Computed values

formula; space group; case; functional; remark; result
Cs2O2; Immm; O vacancy, in the growth that favours it most; r2SCAN+rVV10 with HSE06 band edges; -; defect formation energy E^f for a mid-gap Fermi level 0.20 eV
Cu2SiS3; Cmc21; holes; r2SCAN + SOC; -; "Seebeck coefficient at 600 K and a carrier concentration of 1e+18 cm⁻³ 638 uV/K; Seebeck coefficient at 600 K and a carrier concentration of 1e+19 cm⁻³ 440 uV/K; Seebeck coefficient at 600 K and a carrier concentration of 1e+20 cm⁻³ 251 uV/K; Seebeck coefficient at 600 K and a carrier concentration of 1e+21 cm⁻³ 115 uV/K"
rhombohedral Sr6YGa(BO3)6; R-3; -; hybrid DFT (HSE06); -; computed E_gap 6.53 eV
P6_3mc CdS (10-10)/Pmc2_1 AlInN2 (110) [wurtzite (10-10)] stack; -; -; r2SCAN+rVV10; -; "work of separation 0.98 J/m2; shortest interatomic distance across the interface 1.80 angstrom; interface dipole potential 1.13 eV"
Hf4RuRh3; I4/mmm; (100) surface, 11.3 Å film; HISS; -; computed E_gap 0.00 eV
tetragonal HfMnIr2Co2Al2; P-4m2; point defect Hg_Al (8-fold site), 1/8 substitution; PET-OMat-S (machine-learned potential); -; substitution energy 3.17 eV
tetragonal Na2HgO2; I4/mmm; point defect Hg_i, under the most favorable growth conditions for the defect; r2SCAN with HSE06 band edges; further charges may be stable; defect formation energy E^f for a mid-gap Fermi level 2.74 eV
Sn2Te5; C2/m; -; r2SCAN+rVV10; -; "modulus of elasticity in shear 11 GPa; elastic modulus (E) 29 GPa"